r2SCAN+rVV10 run on half-Heusler LiMgSb (F-43m), (111) surface (remark: may be polar) finished: surface formation energy = 0.7 J/m^2